First-principles data

Formula	Space group	Case	Theory	Result
SnAl$_2$O$_4$	Ama2	valence-band holes	r²SCAN + SOC	Seebeck coefficient α for a doping density of 1e+18/cm³ at 900 K 821 μV/K; Seebeck coefficient α for a doping density of 1e+19/cm³ at 900 K 622 μV/K; Seebeck coefficient α for a doping density of 1e+20/cm³ at 900 K 424 μV/K; Seebeck coefficient α for a doping density of 1e+21/cm³ at 900 K 227 μV/K
Ga$_2$In$_4$La$_3$	C2/m	-	DFT (r2SCAN)	elastic constant C$_{11}$ 96.1 GPa; elastic constant C$_{12}$ 43.8 GPa; elastic constant C$_{13}$ 26.4 GPa; elastic constant C$_{22}$ 130 GPa; elastic constant C$_{23}$ 27.9 GPa; elastic constant C$_{33}$ 122 GPa
PtCo$_4$	I4/m	-	DFT (r2SCAN)	ρλ figure of merit along the worst transport axis 8.13 ×10⁻¹⁶ Ω m²; spin polarisation of the current 51 %
Ir2HfAl	P4/mmm	-	DFT (r2SCAN)	elastic constant C$_{11}$ 431 GPa; elastic constant C$_{12}$ 98.7 GPa; elastic constant C$_{13}$ 167 GPa; elastic constant C$_{33}$ 397 GPa; elastic constant C$_{44}$ 101 GPa; elastic constant C$_{66}$ 86.9 GPa
tetragonal PbTiO$_3$ (100) on a tetragonal Pb$_2$ZrTiO$_6$ (110) [perovskite (100)] substrate	-	-	r²SCAN+rVV10 with HSE06 band edges	VBM of PbTiO$_3$ relative to Pb$_2$ZrTiO$_6$ 0.0933 eV
InMnF$_3$	P-1	-	r²SCAN+U+rVV10	nearest-neighbour bond length d(Mn–F) 2.08 Å; nearest-neighbour bond length d(In–F) 2.35 Å
K$_4$P$_3$	Cmcm	-	HSE06 + SOC	Seebeck coefficient at zero doping and T = 300 K 0 μV/K; Seebeck coefficient at zero doping and T = 600 K 0 μV/K; Seebeck coefficient at zero doping and T = 900 K 0 μV/K
PbMgS$_2$	Pmc2$_1$	-	SevenNet-l3i5 (machine-learned potential)	mean atomic volume 28.1 Å³/atom